At the r2SCAN+SOC level, La2O5S2Ti2 (I4/mmm) (remark: The undoped crystal's own electrons and holes change the coefficient by 10 μV/K or more up to 10¹⁸ per cm³ at 900 K, and the second set's often at heavier doping and lower temperature too. Those values hang on the gap, and on giving electrons and holes the same relaxation time. r2SCAN usually makes a gap too narrow. HSE06 gives these bands a gap of 1.98 eV) shows a undoped Seebeck coefficient with scattering by density of states (600 K) of 150 μV/K and a undoped Seebeck coefficient with scattering by density of states (900 K) of -83 μV/K.
According to r2SCAN+SOC, lanthanum tantalum oxynitride (LaTaON2) (Fmmm) (remark: The undoped crystal's own electrons and holes change the coefficient by 10 μV/K or more up to 10¹⁹ per cm³ at 900 K, and the second set's often at heavier doping and lower temperature too. Those values hang on the gap, and on giving electrons and holes the same relaxation time. r2SCAN usually makes a gap too narrow. HSE06 gives these bands a gap of 1.60 eV) has a undoped Seebeck coefficient with scattering by density of states (600 K) of -632 μV/K and a undoped Seebeck coefficient with scattering by density of states (900 K) of -456 μV/K.
According to HSE06+SOC, 2H-silicon has a undoped Seebeck coefficient with scattering by density of states (600 K) of 193 μV/K and a undoped Seebeck coefficient with scattering by density of states (900 K) of 148 μV/K.
According to r2SCAN+SOC, niobium dioxide (NbO2) (I41/a) (remark: The undoped crystal's own electrons and holes change the coefficient by 10 μV/K or more up to 10¹⁹ per cm³ at 600 K and up to 10²⁰ at 900 K, and the second set's often at heavier doping and lower temperature too. Those values, of which some even have their sign reversed, hang on the gap, and on giving electrons and holes the same relaxation time. r2SCAN usually makes a gap too narrow. HSE06 gives these bands a gap of 1.27 eV) has a undoped Seebeck coefficient with scattering by density of states (300 K) of -813 μV/K, a undoped Seebeck coefficient with scattering by density of states (600 K) of -433 μV/K and a undoped Seebeck coefficient with scattering by density of states (900 K) of -310 μV/K.
According to HSE06 hybrid DFT, KSmTe2 (R-3m) has a undoped Seebeck coefficient with scattering by density of states (900 K) of 16 μV/K.
According to HSE06+SOC, rock-salt tin selenide (Fm-3m) has a undoped Seebeck coefficient with scattering by density of states (300 K) of -36 μV/K, a undoped Seebeck coefficient with scattering by density of states (600 K) of -1 μV/K and a undoped Seebeck coefficient with scattering by density of states (900 K) of 6 μV/K.
According to r2SCAN+SOC, PSeTh (P4/nmm) (remark: The undoped crystal's own electrons and holes change the coefficient by 10 μV/K or more up to 10²¹ per cm³ at 300 K, up to 10²¹ at 600 K and up to 10²¹ at 900 K, and the second set's often at heavier doping and lower temperature too. Those values hang on the overlap, and on giving electrons and holes the same relaxation time. r2SCAN can close a real gap) has a undoped Seebeck coefficient with scattering by density of states (600 K) of 7 μV/K and a undoped Seebeck coefficient with scattering by density of states (900 K) of 14 μV/K.
According to HSE06+SOC, Ge4SeTe3 (R3m) has a undoped Seebeck coefficient with scattering by density of states (300 K) of -299 μV/K, a undoped Seebeck coefficient with scattering by density of states (600 K) of -172 μV/K and a undoped Seebeck coefficient with scattering by density of states (900 K) of -114 μV/K.
At the HSE06+SOC level, Ge3Si13 (P1) shows a undoped Seebeck coefficient with scattering by density of states (600 K) of 59 μV/K and a undoped Seebeck coefficient with scattering by density of states (900 K) of 55 μV/K.
At the r2SCAN+SOC level, P10Si7Sr (P1) (remark: The undoped crystal's own electrons and holes change the coefficient by 10 μV/K or more up to 10¹⁹ per cm³ at 900 K, and the second set's often at heavier doping and lower temperature too. Those values hang on the gap, and on giving electrons and holes the same relaxation time. r2SCAN usually makes a gap too narrow. HSE06 gives these bands a gap of 1.36 eV) shows a undoped Seebeck coefficient with scattering by density of states (600 K) of -810 μV/K and a undoped Seebeck coefficient with scattering by density of states (900 K) of -554 μV/K.
At the r2SCAN+SOC level, CuMg14AlO16 (Pmmm) (remark: The undoped crystal's own electrons and holes change the coefficient by 10 μV/K or more up to 10¹⁸ per cm³ at 900 K, and the second set's often at heavier doping and lower temperature too. Those values hang on the gap, and on giving electrons and holes the same relaxation time. r2SCAN usually makes a gap too narrow. HSE06 gives these bands a gap of 2.64 eV) shows a undoped Seebeck coefficient with scattering by density of states (900 K) of -678 μV/K.
At the HSE06+SOC level, BPSi2 (I-42d) shows a undoped Seebeck coefficient with scattering by density of states (600 K) of -258 μV/K and a undoped Seebeck coefficient with scattering by density of states (900 K) of -185 μV/K.